Simulation summary

[r²SCAN] orthorhombic K2SnNb3O9 [Pmm2, #25]: crystallographic density Dx = 5.23 g cm⁻³, energy above the convex hull of competing phases = 60 meV/atom, cohesion energy = 5.89 eV atom⁻¹, DOS at the Fermi level = 0.19 per eV per atom
[r²SCAN+rVV10] triclinic C10H8O4 [P-1, #2]: mean C Bader volume = 8.8 Å³, mean H Bader volume = 5.1 Å³, mean O Bader volume = 15.6 Å³
[r²SCAN+U] rhombohedral K2NiP2O6 [R-3m, #166]: total magnetic moment per atom = 0.00 μB/atom
[r²SCAN] monoclinic Zr2TiC2 [C2/m, #12]: elastic tensor component C44 = 106 GPa, elastic tensor component C55 = 123 GPa, elastic tensor component C66 = 115 GPa, elastic tensor component C15 = 20.6 GPa, elastic tensor component C25 = 4.3 GPa, elastic tensor component C35 = -3.2 GPa